At the r2SCAN+rVV10 level, orthorhombic Bi3Hf4Te in No. 59 shows a mean Bader charge (Hf) of 1.00 e, a mean Bader charge (Bi) of -0.96 e and a mean Bader charge (Te) of -1.13 e. At the r²SCAN level, orthorhombic CrLaOS2 in No. 62 shows a net magnetic moment of 0.60 μB/atom. According to r²SCAN, orthorhombic Bi3NbO7 in No. 20 has a percent change of axes for 1 percent of volume (a) of 0.43, a percent change of axes for 1 percent of volume (b) of 0.36 and a percent change of axes for 1 percent of volume (c) of 0.21. According to MACE-MPA-0 (machine-learned potential), an antimony-on-molybdenum substitution (8-fold site) in a sheet of MoSTe (1 of 12 replaced) has a substitution energy of 3.18 eV. According to r2SCAN+rVV10, tetragonal Ta2Ni(110) grown on monoclinic As2Se3(010) (remark: this method failed a lab check: work of separation) has a work of separation of 3.37 J/m². At the r²SCAN level, rhombohedral CaO12S3Ti in No. 161 shows a rms displacement at 298 K (O, c) of 0.129 Å and a rms displacement at 298 K (O, perpendicular to c) of 0.128 Å. According to r²SCAN, Lu3Ga5O12 in Ia-3d has a net magnetic moment of 0.00 μB/atom. At the r²SCAN level, hexagonal Ge3Hf5N in No. 193 shows a colour CIELAB (L*) of 74, a colour CIELAB (a*) of -2, a colour CIELAB (b*) of 1 and a colour CIELAB (C*) of 3. According to r²SCAN, monoclinic In3Rh2Y2 in No. 12 has an elastic constant (C46) of -3.2 GPa. According to r²SCAN, Y2Sc4Al3N3 in C2/c has a volume of 16.8 Å³/atom. According to r²SCAN, rhombohedral Ni2PtSr in No. 166 has a calculated band gap of 0.00 eV. According to r²SCAN, TaVB4 in P6/mmm has a field gradient Vzz (Ta) of 10.5 ×10²¹ V/m², a field gradient's asymmetry (Ta) of 0.04, a quadrupole coupling size (Ta) of 808 MHz, a highest NQR line (Ta) of 173 MHz, a field gradient Vzz (V) of 1.10 ×10²¹ V/m² and a field gradient's asymmetry (V) of 0.44. According to r²SCAN, orthorhombic AlInLa in No. 71 has an elastic constant (C44) of 44.7 GPa, an elastic constant (C55) of 50.4 GPa and an elastic constant (C66) of 44.6 GPa. According to r²SCAN, monoclinic ordered Cs0.25Rb0.75I2 in No. 8 has a lowest optical phonon at the zone centre (negative if imaginary) of 13.95 cm⁻¹, a mean electronic relative permittivity of 4.332 and a long-wavelength refractive index (mean over directions) of 2.081. According to a learned potential, non-crystalline SiAlOx (Si:Al = 77:23) has a density of 2.300 g/cm³, a number density of 68.895 atoms/nm³ and a mean coordination of the cations of 4.020. At the optB86b-vdW level, orthorhombic Bi2Cs2Pd in No. 64 shows a net magnetic moment of 0.00 μB/atom.